Simulation summary

| Compound | Space group | System | Theory | Frequency at which the normalised accumulated lattice thermal conductivity reaches 50% [cm^-1] | Frequency at which the normalised accumulated lattice thermal conductivity reaches 90% [cm^-1] |
|---|---|---|---|---|---|
| GdTaO4 | P2/c | at 600 K | DFT (r2SCAN) | 66 | 367 |
| Ca₃Pd₂ | #148 | T = 600 K | DFT (r2SCAN) | 33 | 86 |
| PdAuTeO₆ | #15 | T = 600 K | DFT (r2SCAN) | 62 | 172 |
| Y₃ScO₆ | #36 | T = 300 K | DFT (r2SCAN) | 68 | 182 |
| K₅Pr₄Si₄O₁₆F | #82 | T = 600 K | DFT (r2SCAN) | 53 | 150 |
| dizirconium silicide (Zr₂Si) | #140 | T = 300 K | DFT (r2SCAN) | 92 | 128 |
| CsPdAlF₆ | #62 | T = 300 K | DFT (r2SCAN) | 140 | 536 |
| ScWN3 | P21/m | at 600 K | DFT (r2SCAN) | 72 | 307 |
| La₄Co₃MnO₁₂ | #2 | T = 600 K | r2SCAN+U | 63 | 372 |
| CaV₂O(PO₄)₂ | #62 | T = 600 K | r2SCAN+U | 89 | 375 |
| Ge₃O₄ | #55 | T = 300 K | DFT (r2SCAN) | 69 | 190 |
| La3CuSiSe7 | P63 | at 300 K | r2SCAN+rVV10 | 34 | 80 |
| α-Ta₃Ge | - | T = 300 K | DFT (r2SCAN) | 43 | 95 |
| Cs2Zn3S4 | Ibam | at 300 K | r2SCAN+rVV10 | 34 | 109 |
| Ba3CrNb2O9 | P-3m1 | at 300 K | r2SCAN+U | 64 | 266 |
| Lu2MgS4 | Fd-3m | at 300 K | DFT (r2SCAN) | 37 | 83 |